r²SCAN+D3(BJ) predicts that HfVSe$_3$Te (P3m1, trigonal) (remark: another spin order may be lower) has a total magnetic moment of 1.17 μB/formula unit. r²SCANh predicts that RbCuZrTe3 (Cmcm) has a total magnetic moment of 0.00 μB/formula unit. PBE+U gives K3CoZn2F9 (C2/m) (remark: another spin order may be lower) a total magnetic moment of 3.0 μB/formula unit. r²SCANh predicts that Zn$_2$SiS$_4$ (I-4, tetragonal) has a total magnetic moment of 0.00 μB/formula unit.